DFT results

DFT-r2SCAN run on rutile iridium oxide (310) surface finished: γ_surf = 2.27 J/m2
DFT-r2SCAN run on tetragonal AgInI2 (110) surface (space group I4/mcm) finished: γ_surf = 0.11 J/m2